When CoTi$_{3}$B [Pm-3m] is calculated with r²SCAN, the net magnetic moment is 1.9 μB per formula unit. We ran r²SCAN+rVV10 on Ca$_{5}$Si$_{6}$O$_{17}$·6H$_{2}$O [Cm] and found that its net magnetic moment is 0.00 μB per formula unit. When Co$_{2}$MgB$_{2}$ [Cmmm] is calculated with r²SCAN, the net magnetic moment is 0.00 μB per formula unit. We ran r²SCAN+rVV10 on SrBr$_{2}$·2H$_{2}$O [C2/m] and found that its net magnetic moment is 0.00 μB per formula unit.